Calculations on Co3PtCu3 in R3m with PBEsol+DMFT yield an electronic specific heat coefficient of 134.47 mJ/(mol K²).
With PBEsol+DMFT, we obtain for the Lu-Co-Pb compound LuCoPb in P6_3/mmc an electronic specific heat coefficient of 8.703 mJ/(mol K²).
With PBEsol+DMFT, we obtain for the zirconium tantalum molybdenum sulfide ZrTa2MoS8 in Pmm2 an electronic specific heat coefficient of 19.93 mJ/(mol K²).
Calculations on the Mg-Zr-Mo compound MgZr2Mo in P4/mmm (uniaxial [001] strain of +2.25%) with PBEsol+DMFT yield an electronic specific heat coefficient of 9.188 mJ/(mol K²).